Simulation summary

[DFT-PBEsol] SnTiMg2O6 (R3): mean electronic relative permittivity = 4.393, mean linear thermal expansion coefficient at 300 K = 7.886 10⁻⁶/K, mean Grüneisen parameter at 300 K = 1.293, heat capacity at constant pressure at 300 K = 189.2 J/(mol K), entropy at 298.15 K = 161.2 J/(mol K), long-wavelength refractive index (mean over directions) = 2.096
[PBEsol, harmonic] B2 ZnTi (Pm-3m): vibrational entropy at 298 K by PBEsol = 62.8 J/(mol K), lowest phonon among the waves that double the cell (negative if imaginary) by PBEsol = 46 cm⁻¹, highest phonon at Γ without the LO shift by PBEsol = 234 cm⁻¹, mean phonon frequency by PBEsol = 185 cm⁻¹, zero-point energy by PBEsol = 34.4 meV per atom, ratio of the lowest phonon gap's upper edge to its lower (1 if there is no gap) by PBEsol = 1
[PBEsol, quasi-harmonic to first order, at constant pressure, with the electrons' part, if any] Ni3Y3C2 (P-4m2): heat capacity at constant pressure at 300 K by PBEsol = 172.8 J/(mol K)
[r²SCAN, harmonic, at constant volume] scheelite-type VScO4: harmonic heat capacity at 298 K by r2SCAN = 108.6 J/(mol K)
[PET-OMAD-S (machine-learned potential)] CuAu-ordered InGaP2 (P-4m2): lowest optical phonon at the zone centre (negative if imaginary) = 71.38 cm⁻¹, mean linear thermal expansion coefficient at 300 K = 4.542 10⁻⁶/K, mean Grüneisen parameter at 300 K = 0.588, heat capacity at constant pressure at 300 K = 89.72 J/(mol K), entropy at 298.15 K = 121.12 J/(mol K)
[PET-OMAD-S (machine-learned potential)] ZrTaCN (P4/mmm): entropy at 298.15 K = 82.52 J/(mol K)
[PET-OMAD-S (machine-learned potential)] D022 TaNi3 (I4/mmm): lowest optical phonon at the zone centre (negative if imaginary) = 165.7 cm⁻¹, mean linear thermal expansion coefficient at 300 K = 9.867 10⁻⁶/K, thermal expansion coefficient across the c axis at 300 K = 6.465 10⁻⁶/K, thermal expansion coefficient along the c axis at 300 K = 16.67 10⁻⁶/K, mean Grüneisen parameter at 300 K = 2.048, heat capacity at constant pressure at 300 K = 94.64 J/(mol K)
[PET-OMAD-S (machine-learned potential)] TaTiC2 (P4/mmm): mean linear thermal expansion coefficient at 300 K = 6.752 10⁻⁶/K, mean Grüneisen parameter at 300 K = 1.939, heat capacity at constant pressure at 300 K = 71.96 J/(mol K), entropy at 298.15 K = 66.44 J/(mol K)
[PET-OMAD, quasi-harmonic to first order, at constant pressure (on a structure that the potential relaxed and DFT didn't)] Hf3BN (R-3m): heat capacity at constant pressure at 300 K by a learned potential = 103.0 J/(mol K)
[harmonic phonons (r²SCAN+U, with PBE+U's Born charges)] MoMgF6 (R-3): mean phonon frequency by r2SCAN+U = 292 cm⁻¹, top of the phonon spectrum by r2SCAN+U = 695 cm⁻¹, zero-point energy by r2SCAN+U = 54.3 meV per atom, harmonic heat capacity at 298 K by r2SCAN+U = 164.8 J/(mol K)
[a learned potential, harmonic, on a structure that the potential relaxed and DFT didn't] Ca2BaBr6 (Pbcn): ratio of the lowest phonon gap's upper edge to its lower (1 if there is no gap) by a learned potential = 1.22, zero-point energy by a learned potential = 20.5 meV per atom, vibrational entropy at 298 K by a learned potential = 407.7 J/(mol K)
[a learned potential, harmonic, at constant volume, on a structure that the potential relaxed and DFT didn't] YbLiAs (P-62m): harmonic heat capacity at 298 K by a learned potential = 69.0 J/(mol K)
[DFT-PBEsol] delafossite RhCuO2 (R-3m): lowest optical phonon at the zone centre (negative if imaginary) = 137.0 cm⁻¹, mean linear thermal expansion coefficient at 300 K = 3.813 10⁻⁶/K, mean Grüneisen parameter at 300 K = 0.749, heat capacity at constant pressure at 300 K = 74.68 J/(mol K), entropy at 298.15 K = 79.12 J/(mol K)
[PET-MAD, harmonic (on a structure that the potential relaxed and DFT didn't)] NiSi (Pmmn): ratio of the lowest phonon gap's upper edge to its lower (1 if there is no gap) by a learned potential = 1.11, zero-point energy by a learned potential = 45.9 meV per atom, vibrational entropy at 298 K by a learned potential = 49.0 J/(mol K), harmonic heat capacity at 298 K by a learned potential = 43.8 J/(mol K) [lab value: NiSi (Pnma): standard entropy = 44.4 J/(mol K) (298 K), heat capacity = 10.9 cal/(mol K) (293 K)]
[DFT-PBEsol] Zn4SeTe3 (P-4m2): lowest optical phonon at the zone centre (negative if imaginary) = 43.78 cm⁻¹, mean linear thermal expansion coefficient at 300 K = 8.140 10⁻⁶/K, mean Grüneisen parameter at 300 K = 0.870, heat capacity at constant pressure at 300 K = 192.88 J/(mol K), entropy at 298.15 K = 319.12 J/(mol K)
[r²SCAN, harmonic] antifluorite Li2Te (Fm-3m): vibrational entropy at 298 K by r2SCAN = 89.4 J/(mol K), lowest phonon among the waves that double the cell (negative if imaginary) by r2SCAN = 57 cm⁻¹, highest phonon at Γ without the LO shift by r2SCAN = 300 cm⁻¹, mean phonon frequency by r2SCAN = 214 cm⁻¹, zero-point energy by r2SCAN = 39.7 meV per atom, most imaginary phonon (negative, or 0 if there is none) by r2SCAN = 0 cm⁻¹